First-principles data

YScO$_2$Te (space group P2$_1$/m, No. 11), for T = 300 K / r2SCAN / median free path of the heat carriers 29 nm / median group velocity v$_g$ of the heat carriers 2.6 km s⁻¹ / median phonon scattering time for heat-carrying modes 11 ps
Mn2TiS4 (space group C2/m), at 300 K / r2SCAN / median free path of the heat carriers 13 nm / median group velocity v$_g$ of the heat carriers 2.9 km s⁻¹ / median phonon scattering time for heat-carrying modes 4.5 ps
PtSnS4 (space group P2/m), at 600 K / r2SCAN+rVV10 / median free path of the heat carriers 51 nm / median group velocity v$_g$ of the heat carriers 3.0 km s⁻¹ / median phonon scattering time for heat-carrying modes 13 ps
Ba$_2$EuNbO$_6$ (barium europium niobium oxide) (space group C2/c, No. 15), for T = 300 K / r2SCAN / median free path of the heat carriers 2.3 nm / median group velocity v$_g$ of the heat carriers 2.1 km s⁻¹ / median phonon scattering time for heat-carrying modes 1.4 ps
rhombohedral In$_2$O$_3$, for T = 600 K / r2SCAN / median free path of the heat carriers 44 nm / median group velocity v$_g$ of the heat carriers 3.0 km s⁻¹ / median phonon scattering time for heat-carrying modes 12 ps
Sr$_2$SnO$_4$ (strontium tin oxide) (space group P4$_2$/ncm, No. 138), for T = 300 K / r2SCAN / median free path of the heat carriers 5.0 nm / median group velocity v$_g$ of the heat carriers 2.8 km s⁻¹ / median phonon scattering time for heat-carrying modes 2.4 ps
NiSi$_3$P$_4$ (space group I$\bar{4}$2m, No. 121), for T = 300 K / r2SCAN / median free path of the heat carriers 230 nm / median group velocity v$_g$ of the heat carriers 4.0 km s⁻¹ / median phonon scattering time for heat-carrying modes 54 ps
Zr$_2$Pt$_2$AlSb (zirconium platinum aluminum antimonide) (space group I$\bar{4}$2d, No. 122), for T = 300 K / r2SCAN / median free path of the heat carriers 100 nm / median group velocity v$_g$ of the heat carriers 2.5 km s⁻¹ / median phonon scattering time for heat-carrying modes 35 ps